Computed values

Within mBEEF, Mo<sub>2</sub>AsP in Pmc2<sub>1</sub> is found to have a density of states within about 0.2 eV of the Fermi level of 0.459 states/eV per atom.
Within DFT (r2SCAN), Pt<sub>2</sub>ErSi<sub>2</sub> in I4/mmm is found to have a field gradient's asymmetry (Si) of 0.00.
Within DFT (r2SCAN), InMn<sub>2</sub>Zr<sub>2</sub> in Cmmm is found to have a density of 6.87 g/cm³.
Within r2SCAN+rVV10, Ti5Te6 in C2/c (remark: the magnetic order is undecided) is found to have a largest atomic moment of 1.10 μB, a magnetisation of 0.00 T and a size of the spin polarisation at Fermi level of 0.00 %.
Within r2SCAN with HSE06 band edges, V<sub>N</sub> in P<sub>4</sub>ON<sub>6</sub> in Pnnm (8h site at (0.18, 0.88, 0.3), in equilibrium with the host's decomposition products) (remark: further charges may be stable) is found to have a formation energy with Fermi level at valence band top (charge +1) of 0.02 eV, a formation energy with Fermi level at valence band top (charge 0) of 2.06 eV, a formation energy with Fermi level at valence band top (charge -1) of 4.99 eV, a formation energy with Fermi level at valence band top (charge -2) of 10.19 eV and a formation energy with Fermi level at valence band top (charge -3) of 15.54 eV.
Within r2SCAN+rVV10, P4/mmm MnPt(110) on Immm Sr2PdO3(001) is found to have a shortest distance across of 2.00 Å and an interface dipole of 2.31 eV.
Y<sub>3</sub>N<sub>2</sub> in R-3m was studied in r2SCAN+rVV10, where its elastic constant (C11) equals 235 GPa, its elastic constant (C12) equals 60.7 GPa, its elastic constant (C13) equals 36.5 GPa, its elastic constant (C33) equals 189 GPa, its elastic constant (C44) equals 21.0 GPa and its elastic constant (C14) equals -6.8 GPa.
AlZn<sub>3</sub>Sr in I4mm was studied in DFT (r2SCAN), where its wavelength (dip in reflectance) equals 410 nm and its reflectance (dip in reflectance) equals 43 %.
Within r2SCAN+rVV10, a cubic ruthenium monosilicide (100)/B1 cadmium oxide (100) junction is found to have a work of separation of 2.14 J/m² and a shortest distance across of 1.77 Å.
Within DFT (r2SCAN), Ga<sub>2</sub>Pd<sub>2</sub>Sc in Pmmn is found to have a wavelength (dip in reflectance) of 430 nm and a reflectance (dip in reflectance) of 41 %.
Within r2SCAN+rVV10, ZnTl<sub>2</sub>Cl<sub>2</sub>F<sub>2</sub> in C2/m is found to have a calculated least direct gap with spin-orbit coupling of 3.77 eV.
Within DFT (r2SCAN), Mg6Ir3Zn in C2/m is found to have a resistivity times mean free path along worst axis of 36.3 ×10⁻¹⁶ Ω m².
Within r2SCAN+rVV10, the (10-14) face of ZrBiYPbO<sub>6</sub> in R3 is found to have a surface energy of 1.17 J/m².
V<sub>O</sub> in α-W<sub>2</sub>HfO<sub>8</sub> (4a (0.48, 0.48, 0.48)) was studied in r2SCAN with HSE06 band edges (remark: further charges may be stable), where its zero phonon line (hole capture at charge +1) equals 3.24 eV, its relaxation energy (hole capture at charge +1) equals 1.19 eV, its mean phonon energy (hole capture at charge +1) equals 98 meV, its lower bound on the Huang Rhys factor (hole capture at charge +1) equals 12.1, its classical barrier to nonradiative capture (hole capture at charge +1) equals 0.88 eV and its emission peak if radiative (hole capture at charge +1) equals 2.05 eV.
Within DFT-PBEsol, GaCoGe in P4/nmm ((001) biaxial strain, ε = +1.2%) is found to have a net magnetic moment of 0.17 μB per atom.
V<sub>Na</sub> in NaAuI<sub>4</sub>O<sub>12</sub> in P1 was studied in r2SCAN with HSE06 band edges, where its transition level above valence band (0/-1) equals 1.07 eV and its transition level below conduction band (0/-1) equals 2.52 eV.